With PBE0, we obtain for monoclinic Y15FeO16(O2)8 [Cm] a unit cell volume of 1211 Å³ and a number of formula units Z of 2.
With rev-vdW-DF2, we obtain for rhombohedral GeSb2SeTe3 [R3m] a unit cell volume (hexagonal axes, Z = 3) of 624.7 Å³ and a volume per atom of 29.75 Å³.
With DFT (r2SCAN), we obtain for orthorhombic Ra3CaO4 [Cmmm] a volume of the conventional unit cell (Z = 2) of 337.2 Å³ and a volume per atom of 21.07 Å³.
Calculations on PbCu3InS4 [Ama2] with PET-OMat-S (machine-learned potential) yield a unit cell volume (Z = 4) of 743.5 Å³ and a volume per atom of 20.65 Å³.
Calculations on rhombohedral LiSr3NbO6 [R-3c] with SevenNet-l3i5 (machine-learned potential) yield a unit cell volume (hexagonal axes) of 962.8 Å³ and a number of formula units Z of 6.
With PBE+U, we obtain for orthorhombic CsBaMnO3 [Cmce] a cell volume V (Z = 8) of 961.9 Å³.
Calculations on monoclinic HfSn3O8 [Pm] with MS0 yield a unit cell volume of 165.1 Å³ and a number of atoms in the cell of 12.
Calculations on orthorhombic GaB2AsSb2 [Imm2] with DFT (PBEsol) yield a unit cell volume of 232.2 Å³ and a number of formula units Z of 2.
Calculations on tetragonal TaGeSb [P4/nmm] with DFT (r2SCAN) yield a volume of the conventional unit cell of 114.4 Å³ and a number of atoms in the cell of 6.
With DFT (r2SCAN), we obtain for NaGaH4 [Cmcm] a unit cell volume of 311.8 Å³ and a number of formula units Z of 4.
Calculations on rhombohedral In2N [R3m] with DFT (r2SCAN) yield a volume of the unit cell (hexagonal axes) of 1396 Å³, a number of atoms in the cell of 72 and a volume per atom of 19.39 Å³.
Calculations on triclinic Bi7As9O24 [P1] with r2SCANh yield a cell volume V of 650.0 Å³, a number of formula units Z of 1 and a volume per atom of 16.25 Å³.
Calculations on rhombohedral NaSr3RuO6 [R-3c] with DFT (r2SCAN) yield a conventional cell volume (hexagonal axes, Z = 6) of 924.7 Å³.
Calculations on tetragonal Ni8Ge [I4/mmm] with SevenNet-l3i5 (machine-learned potential) yield a unit-cell volume of 199.2 Å³ and a number of atoms in the cell of 18.
With DFT (PBEsol), we obtain for hexagonal AgSi3 [P6_3/mmc] a unit cell volume of 125.1 Å³ and a number of atoms in the cell of 8.
With DFT (PBE), we obtain for Mg3HgO4 [Cmmm] a volume of the unit cell (16 atoms) of 177.8 Å³.